DFT results

[r²SCAN+U+rVV10] Mn3CrO8 (R-3m): field gradient Vzz (Mn) = 1.95 ×10²¹ V/m², field gradient's asymmetry (Mn) = 0.34, quadrupole coupling size (Mn) = 15.6 MHz, highest NQR line (Mn) = 4.58 MHz, field gradient Vzz (Cr) = 11.4 ×10²¹ V/m², field gradient's asymmetry (Cr) = 0.00
[DFT (r2SCAN)] YSc₃Se₆ (P2₁/m): field gradient Vzz (Y) = 1.64 ×10²¹ V/m², field gradient's asymmetry (Y) = 0.85
[DFT (r2SCAN)] Ni₂CoGa (C2/m): field gradient Vzz (Co) = -3.06 ×10²¹ V/m², field gradient's asymmetry (Co) = 0.44, quadrupole coupling size (Co) = 31.1 MHz, highest NQR line (Co) = 6.52 MHz, field gradient Vzz (Ga) = -1.32 ×10²¹ V/m², field gradient's asymmetry (Ga) = 0.05
[DFT (r2SCAN)] Pb3ZrTi2O9 (Pmm2): field gradient Vzz (Zr) = -7.63 ×10²¹ V/m², field gradient's asymmetry (Zr) = 0.35, quadrupole coupling size (Zr) = 32.5 MHz, highest NQR line (Zr) = 9.52 MHz, field gradient Vzz (Ti) = -3.31 ×10²¹ V/m², field gradient's asymmetry (Ti) = 0.16